First-principles data

Task: estimate the r²SCAN result for Ti4V2Si3C3 [C2/c].
Answer: avg. Bader charge (Ti) 1.53 e, avg. Bader charge (V) 1.26 e, avg. Bader charge (Si) -0.99 e and avg. Bader charge (C) -1.89 e

Task: estimate the r²SCAN result for Ca₅Mg₂Ga [Pbam, no. 55].
Answer: avg. Bader charge (Ca) 1.17 e, avg. Bader charge (Mg) -1.71 e and avg. Bader charge (Ga) -2.45 e

Task: estimate the r²SCAN result for Sc₂OsZn [P4/mmm, no. 123].
Answer: avg. Bader charge (Sc) 1.52 e, avg. Bader charge (Os) -1.98 e and avg. Bader charge (Zn) -1.05 e

Task: estimate the r²SCAN result for LiTl₃F₆ [Fm-3m, no. 225].
Answer: avg. Bader charge (Li) 0.93 e, avg. Bader charge (Tl) 1.22 e and avg. Bader charge (F) -0.77 e

Q: What does r²SCAN give for Fr₂RbGaF₆ [Fm-3m, no. 225]?
A: The avg. Bader charge (Fr) is 0.94 e, the avg. Bader charge (Rb) is 0.90 e, the avg. Bader charge (Ga) is 2.18 e and the avg. Bader charge (F) is -0.83 e.

Q: What does r²SCAN give for La₂PtZn₅ [Cmcm, no. 63]?
A: The avg. Bader charge (La) is 1.50 e, the avg. Bader charge (Pt) is -1.54 e and the avg. Bader charge (Zn) is -0.29 e.

Task: estimate the r²SCAN result for V₃Ir₂Pt [Imma, no. 74].
Answer: avg. Bader charge (V) 1.17 e, avg. Bader charge (Ir) -1.19 e and avg. Bader charge (Pt) -1.14 e

Task: estimate the r2SCAN+rVV10 result for SbXe₂F₉ [Cc, no. 9].
Answer: avg. Bader charge (Sb) 3.40 e, avg. Bader charge (Xe) 1.32 e and avg. Bader charge (F) -0.67 e

Q: What does r²SCAN give for ScHf₇Zr₂ [Cmmm, no. 65]?
A: The avg. Bader charge (Sc) is 1.26 e, the avg. Bader charge (Hf) is -0.15 e and the avg. Bader charge (Zr) is -0.09 e.

Task: estimate the r2SCAN+rVV10 result for C5H6Cl3GeN [P21/c].
Answer: avg. Bader charge (N) -1.35 e, avg. Bader charge (H) 0.19 e, avg. Bader charge (Ge) 1.11 e, avg. Bader charge (C) 0.21 e and avg. Bader charge (Cl) -0.65 e

Q: What does r²SCAN give for Y₆Al₂N [Fm-3m, no. 225]?
A: The avg. Bader charge (Y) is 1.24 e, the avg. Bader charge (Al) is -2.31 e and the avg. Bader charge (N) is -2.12 e.

Q: What does r2SCAN+rVV10 give for He [Fm-3m, no. 225]?
A: The avg. Bader charge (He) is 0.00 e.